Calculated properties

crystal	space group	theory	remark	result
HfCo2Al	I4/mmm	HSE06	doubtful	unit cell volume 117.6 Å³; number of formula units Z 2
Ir2CoAl4	R-3m	BEEF-vdW	-	volume of the conventional unit cell (hexagonal axes) 307.7 Å³; number of atoms in the cell 21